Simulation summary

1. orthorhombic Ir₃B₂ (Imma), -1.5% strain along [001], no Poisson relaxation: DFT (PBEsol) DOS within ~0.2 eV of E_F 0.358 states/eV per atom, energy difference ΔE with respect to the unstrained lattice 5.027 meV atom⁻¹, tension-positive uniaxial stress -9.165 GPa
2. indium monoantimonide, calculated at 600 K: r2SCAN+rVV10 heat-carrier mean free path (median) 130 nm, median speed of heat-carrying phonons 2.0 km/s, median heat-carrier lifetime 54 ps